{"formula": "Si2CGe", "sg": "Fmm2", "xc": "MACE-MPA-0 (machine-learned potential)", "volume [Å³ per atom]": 16}
{"formula": "Cu8As", "sg": "I4/mmm, #139", "xc": "r2SCAN+rVV10", "density [g/cm³]": 9.09, "energy above competing phases [meV/atom]": 21, "cohesive energy [eV/atom]": 3.99, "states at Fermi level [per eV per atom]": 0.32}
{"formula": "LiNpSeS", "sg": "R3m, #160", "xc": "r2SCAN", "field gradient Vzz (Li) [×10²¹ V/m²]": 0.025, "field gradient's asymmetry (Li)": 0.18, "quadrupole coupling size (Li) [MHz]": 0.024, "highest NQR line (Li) [MHz]": 0.012, "field gradient Vzz (Se) [×10²¹ V/m²]": -0.66, "field gradient's asymmetry (Se)": 0.02}
{"formula": "Pt3In2", "sg": "P6_3/mmc, #194", "case": "Ge at the In position (Ge_In) (site 1 of 3), 1 in every 16 substituted", "xc": "r2SCAN", "density of states within about 0.4 eV of the Fermi level [states/eV per atom]": 0.211}
{"formula": "HfNb11In2Sb2", "sg": "Fmm2, #42", "xc": "r2SCAN", "logarithmic mean energy of the phonons that couple in r2SCAN [meV]": 12.8, "London penetration depth without defects in r2SCAN [nm]": 132, "coherence length without defects in r2SCAN [nm]": 3, "spread of the superconducting gap over the Fermi surface in r2SCAN [%]": 26, "product of λ and the phonons' mean square energy in r2SCAN [meV²]": 447}
{"formula": "tetradymite-type Sb2Te2Se", "sg": "R-3m", "case": "neutral Te vacancy, Te-rich", "xc": "r2SCAN+rVV10", "unrelaxed formation energy [eV]": 1.89, "change of net moment [μB]": 0.0}
{"formula": "BaPdAl9", "sg": "P6_3/mmc, #194", "xc": "r2SCAN", "elastic constant (C11) [GPa]": 105, "elastic constant (C12) [GPa]": 48.7, "elastic constant (C13) [GPa]": 52.5, "elastic constant (C33) [GPa]": 171, "elastic constant (C44) [GPa]": 47.9}
{"formula": "Zr2PdCu2", "sg": "I4/mmm, #139", "xc": "r2SCAN", "elastic constant C33 [GPa]": 178.6, "elastic constant C44 [GPa]": 50.17, "Poisson's ratio (Hill average)": 0.435}
{"formula": "Cs2NaIF6", "sg": "P-1, #2", "xc": "r2SCAN shifted to the HSE06 gap", "refractive index at 589 nm (at 14° from c)": 1.49, "refractive index at 589 nm (at 11° from b)": 1.65, "refractive index at 589 nm (at 13° from a)": 1.65}
{"formula": "MgMnInO4", "sg": "P4_122, #91", "xc": "HSE06", "sizes of the largest moments within atomic spheres (Mn) [μB]": 3.37}
{"formula": "I4/mmm La2BiO2(101) grown on Fm-3m PbSe(110)", "xc": "r2SCAN+rVV10", "remark": "this method failed a lab check: work of separation", "work of separation [J/m²]": 0.67}
{"formula": "Sr2ZrNbO6", "sg": "Fm-3m, #225", "xc": "r2SCAN", "permittivity at 633 nm (ε1)": 1.3, "permittivity at 633 nm (ε2)": 0.16}